r²SCAN gives AgCuLa₄ [P4/mmm, #123] a N_5d(E_F) of La in states/(eV·La atom) of 1.08, a N_4f(E_F) of La in states/(eV·La atom) of 0.11, a N_3d(E_F) of Cu in states/(eV·Cu atom) of 0.14 and a N_4d(E_F) of Ag in states/(eV·Ag atom) of 0.072.
r²SCAN+rVV10 gives MnNa₂RbS₄ [I4̄2m, #121] an energy above the convex hull of 122 meV atom⁻¹, an E_coh of 3.36 eV/atom and a density ρ of 2.55 g cm⁻³.
HSE predicts that Co3O2F4 [P21/c] has a calculated smallest direct gap of 2.51 eV.
r²SCAN with HSE06 band edges gives Al on Mg's site in columbite-type MgV2O6 [Pbcn] (remark: further charges may be stable) a 0–0 transition energy for hole capture starting from charge state 0 of 2.88 eV, a relaxation energy for hole capture in charge state 0 of 0.66 eV, an average phonon energy for hole capture in charge state 0 of 79 meV, a lower-bound Huang-Rhys factor for capture of a hole by the defect with charge 0 of 8.3, a ΔE_b (classical, nonradiative hole capture, q = 0) of 1.88 eV and an E_em (radiative h⁺ capture, initial charge 0) of 2.23 eV.
TM predicts that SnSe [P63mc] has an E − E(I4/mmm) of 162.9 meV atom⁻¹.
r²SCAN shifted to the HSE06 gap gives Ag₂Si₂O₅ [Pbcn, #60] a long-wavelength index of refraction of 1.75, an ion-clamped dielectric constant of 3.06, a refractive index n (λ = 589 nm) of 1.78, a double refraction at long wavelengths of 0.052, a birefringence Δn at 589 nm of 0.063 and an Abbe coefficient of 30.
r²SCAN+rVV10 predicts that cubic CdTe(111)B/SnSe(100) (Pnma) has an interfacial work of separation of 0.474 J/m2, a shortest interfacial contact distance of 2.75 Å and an interface dipole of 0.617 eV.
r²SCAN+rVV10 gives MoCrS₄ [P6̄m2, #187] (for T = 600 K) a 50% quantile of the κ_L-weighted phonon frequency distribution of 104 cm^-1 and a 90% quantile of the κ_L-weighted phonon frequency distribution of 175 cm^-1.
r²SCAN+rVV10 predicts that C₁₁H₁₄BrKN₄O₂Pt [C2/m, #12] has an electron density-of-states effective mass of 5.9 m₀, a N_C (300 K) of 3.6e+20 cm^-3, a spacing of the two lowest CBs of 0.71 eV, a valence-band hole effective mass of 8.7 m₀, a density of states effective mass of holes of 6.5 m₀ and a N_V (300 K) of 4.2e+20 cm^-3.
r²SCAN+U predicts that Np₃O₇F [Cmmm, #65] has a closest Np–O contact distance of 2.05 Å and a closest Np–F contact distance of 2.32 Å.
SevenNet-l3i5 (machine-learned potential) gives Ni₂ZrSi₂ [I4/mmm, #139] a modulus of rigidity (Hill average) of 55.17 GPa, a VRH Young's modulus of 150.4 GPa, an elastic stiffness constant C11 of 236.8 GPa, an elastic stiffness constant C12 of 144.3 GPa, an elastic stiffness constant C13 of 155.9 GPa and an elastic stiffness constant C33 of 264.3 GPa.
r²SCAN gives Ba3Ga2HfO8 [P-3m1] a first-order pressure coefficient of the electronic gap of 59.1 meV/GPa, a calculated volumetric deformation potential of the energy gap of -6.31 eV, a calculated V(∂E_g^dir/∂V) of -5.86 eV and a bulk modulus B of 107 GPa.
r²SCAN+rVV10 gives the Ga₁₆Ru₇Sc₆(3 3 1) surface [Fm3̄m, #225] a specific surface energy of 1.7 J/m2.
r²SCAN gives AuFeTe₄ [C2/m, #12] an energy width of the spin-wave spectrum of 131 meV.
r²SCAN predicts that the AlGeO₃(101̄0) surface [P3̄1m, #162] (16.8 Å slab) has an E_vac − E_CBM of 3.1 eV.
HSE predicts that ClF3 [Pnma] has a calculated energy band gap of 4.9 eV.
r²SCAN predicts that Pt₆RhNi₂La₃ [R3̄m, #166] has a max. atomic-sphere spin moment m_s of 0.53 μ_B.
r²SCAN+rVV10 gives amorphous gallium-germanium-silicon-sulfur (20 at.% Ga, 14 at.% Ge, 16 at.% Si and 50 at.% S) (remark: a learned potential made the glass; its conductivities tend to be high) a minimum thermal conductivity at room temperature (Cahill-Pohl model) of 0.54 W m⁻¹ K⁻¹, a Cahill–Pohl κ_min(T → ∞) of 0.57 W m⁻¹ K⁻¹, a longitudinal sound velocity v_l of 3.95 km s⁻¹ and a transverse speed of sound of 2.25 km s⁻¹.
r²SCAN+SOC predicts that Ga₂Te₃ [Cc, #9] (remark: The undoped crystal's own electrons and holes change the coefficient by 10 μV/K or more up to 10¹⁸ per cm³ at 900 K, and the second set's often at heavier doping and lower temperature too. Those values hang on the gap, and on giving electrons and holes the same relaxation time. r2SCAN usually makes a gap too narrow. HSE06 gives these bands a gap of 1.15 eV) has a thermopower S (undoped, best-conducting direction, 600 K) of 91 μV/K, a thermopower S (undoped, best-conducting direction, 900 K) of -1 μV/K, a Seebeck coefficient α without doping (second most conductive axis, T = 600 K) of -507 μV/K, a Seebeck coefficient α without doping (second most conductive axis, T = 900 K) of -346 μV/K, a Seebeck coefficient S of the undoped material at 600 K along the principal axis of lowest conductivity of 31 μV/K and a Seebeck coefficient S of the undoped material at 900 K along the principal axis of lowest conductivity of -34 μV/K.
r²SCAN with HSE06 band edges gives an O-site vacancy (V_O) in wolframite-type MoMgO₄ [P2/c, #13] (Wyckoff site 4g, x = 0.28, y = 0.39, z = 0.06) (remark: further charges may be stable) a 0–0 transition energy for hole capture starting from charge state +1 of 2.86 eV, a relaxation energy for hole capture in charge state +1 of 1.11 eV, an average phonon energy for hole capture in charge state +1 of 67 meV, a lower-bound Huang-Rhys factor for capture of a hole by the defect with charge +1 of 16.7, a ΔE_b (classical, nonradiative hole capture, q = +1) of 0.68 eV and an E_em (radiative h⁺ capture, initial charge +1) of 1.74 eV.
r²SCAN+U gives SnMnMg₂O₆ [R3, #146] (for T = 300 K) a size of cubic forces relative to harmonic forces in per cent for classical thermal motion of 14, a percentage contribution of four-phonon processes to the scattering of heat-carrying phonons of 2 and a coherences' conductivity κ_C as a percentage of total lattice thermal conductivity of 2.
evGW0@r²SCAN predicts that Ba2CdB2O6 [C2/m] has a calculated energy band gap of 5.6 eV.
r²SCAN gives ZnPd₃Ti [C2/c, #15] a real permittivity ε′ at 633 nm of -0.89 and an Im(ε) at 633 nm of 21.
r²SCAN+rVV10 predicts that Rb₅CmO₄ [Pmmn, #59] has an energy offset ΔE to the next same-spin valence band of 0.01 eV.